MgSi in Pnma, #62; r²SCAN; ε″ (interband, 0.5 eV): 7.1; ε″ (interband, 0.75 eV): 14; ε″ (interband, 1 eV): 13; ε″ (interband, 1.25 eV): 14; ε″ (interband, 1.5 eV): 27; ε″ (interband, 2 eV): 23
MnAl₂O₅ in Cmcm, #63; a learned potential, Reuss's bound at 300 K, on a structure that the potential relaxed and DFT didn't; bulk modulus in the Reuss approximation at 300 K computed with a machine-learned force field: 201.5 GPa
Sr₂HgO₃ in R-3m, #166; GGA-PBEsol; second-order elastic constant C13: 54.32 GPa; second-order elastic constant C33: 185.4 GPa; second-order elastic constant C44: 5.40 GPa; VRH Poisson's ratio: 0.392
ZrMoO₅ in Pnma, #62; r2SCAN+rVV10; ΔE_f: -2.76 eV per atom
C₁₂H₈AgN₅Se₃ in C2, #5; r2SCAN+D3(BJ) (remark: doubtful); electron effective mass m*: 0.73 mₑ
Ba₃Pt₃Sn in Cmcm, #63; r²SCAN; V/N: 28.6 A^3/atom
PbTe in P6₃/mmc, #194; HSE; calculated direct gap E_g^dir: 1.52 eV; calculated band gap including spin-orbit coupling: 0.40 eV; calculated lowest direct energy gap with spin–orbit effects: 0.40 eV [observed: PbTe (phase not stated): band gap 0.29 eV (300 K, thermal band gap); PbTe (rocksalt, Fm-3m): smallest direct gap 0.32 eV (300 K, direct)]
NbTiS₃Te in P3m1, #156; rVV10; DOS near E_F (about ±0.2 eV): 0.749 states/eV per atom; G_VRH: 17.28 GPa; modulus of elasticity (Hill average): 45.84 GPa; second-order elastic constant C11: 109.3 GPa; second-order elastic constant C12: 63.42 GPa; second-order elastic constant C13: 10.70 GPa
a-Sn₀.₄₅Mg₀.₂₆In₀.₁₈Ga₀.₁₁O₁.₅₉; r²SCAN (remark: a learned potential made the glass); ε_s: 12.7
K3Ag2Cl7 in I4/mmm; r2SCAN+rVV10; reflectance at 450 nm: 1 %; reflectance at 550 nm: 8 %; reflectance at 633 nm: 28 %; reflectance at 650 nm: 31 %
Sc₂Ti₂Ni₇Pd₅ in I-42m, #121, +3% biaxial strain in the (001) plane; GGA-PBEsol; V/N: 13.4 A^3/atom
cubic SrF₂, electron carriers; r2SCAN with spin–orbit coupling; Seebeck coefficient S at T = 900 K and doping concentration 1e+18 cm⁻³: -554 μV K⁻¹; Seebeck coefficient S at T = 900 K and doping concentration 1e+19 cm⁻³: -357 μV K⁻¹; Seebeck coefficient S at T = 900 K and doping concentration 1e+20 cm⁻³: -172 μV K⁻¹
MnNi3 in C2/m; r²SCAN; nearest-neighbour spacing d(Ni–Ni): 2.42 Å; shortest Mn–Ni bond length: 2.51 Å
SrSWO₆ in P3, #143; GGA-PBEsol; second-order elastic constant C13: 34.19 GPa; second-order elastic constant C33: 51.50 GPa; second-order elastic constant C44: 30.54 GPa; VRH Poisson's ratio: 0.320; polycrystalline longitudinal elastic wave velocity v_l: 3.841 km s⁻¹; aggregate shear-wave velocity V_S: 1.977 km s⁻¹
Pb6S4SeTe in Cm, neutral Pb vacancy (next to 3 S and 2 Te), 36-atom cell, from the pure elements; PET-OMAD-S (machine-learned potential) (remark: doubtful: it includes the strain energy of another functional's geometry); E_form: 2.02 eV
La₆SnTe₇ in P-1, #2; r2SCAN+rVV10; V/N: 39.3 A^3/atom